ZrTiVN3 (space group P3m1, trigonal) / r2SCAN meta-GGA / conventional cell volume 60.48 Å³ / number of atoms in the cell 6 / volume per atom 10.08 Å³
B2NP (space group R3m, rhombohedral) / WC / volume of the conventional unit cell (hexagonal axes, 12 atoms) 104.7 Å³ / volume per atom 8.726 Å³
ZnGa2SnN4 (space group Pmm2, orthorhombic) / r2SCAN meta-GGA / unit cell volume 100.0 Å³ / number of formula units Z 1 / volume per atom 12.50 Å³
NbCuSn (space group Pnma) / r2SCAN meta-GGA / cell volume V (Z = 4) 205.1 Å³